[r²SCAN] CaCuGe (space group P-6m2): magnetic moment per formula unit = 0.00 μB
[HSE06+D3] calcite-type iron carbonate (remark: D3 may have made this false; in its own antiferromagnetic order): magnetic moment per formula unit = 0.00 μB
[HSEsol] K2NaInAs2 (space group Ibam): magnetic moment per formula unit = 0.00 μB
[r²SCAN] SrMg2Ag4 (space group I4/mmm): magnetic moment per formula unit = 0.00 μB
[HSE06+D3] GdRh2 (space group Fd-3m): magnetic moment per formula unit = 7.0 μB
[r2SCAN+rVV10] KSbO2 (space group C2/c): magnetic moment per formula unit = 0.00 μB
[GGA-PBEsol] Cs2LiRuC6N6 (space group Fm-3m) (remark: another spin order may be lower): magnetic moment per formula unit = 1.00 μB
[AM05] Heusler Ni2HfAl (space group Fm-3m): magnetic moment per formula unit = 0.00 μB
[r2SCAN+rVV10] aluminum phosphate (space group I-4): magnetic moment per formula unit = 0.00 μB
[r²SCAN] Pu2Ni2In (space group P4/mbm): magnetic moment per formula unit = 0.00 μB
[r²SCAN] La2Pt2Al (space group Immm): magnetic moment per formula unit = 0.00 μB
[r²SCAN] TaReS (space group P4/nmm): magnetic moment per formula unit = 0.00 μB
[r2SCAN+rVV10] Ni11Ge2Se4 (space group P4mm) (remark: the magnetic order is undecided): magnetic moment per formula unit = 0.04 μB
[r2SCAN+rVV10] NbV7Te8 (space group C2/m): magnetic moment per formula unit = 0.00 μB
[revPBE] CoPt2NiV4 (space group Pm) (remark: another spin order may be lower): magnetic moment per formula unit = 3.41 μB
[r²SCAN] LiAl2NbN4 (space group P2_1): magnetic moment per formula unit = 0.00 μB